| Compound | Symmetry | Theory | Formation energy from the elements [eV atom⁻¹] |
|---|---|---|---|
| MgCaSe2 | R3m, no. 160 | PET-OMat-S (machine-learned potential) | -1.47 |
| CeCoPN | P4/nmm, no. 129 | r²SCAN+rVV10 | -1.22 |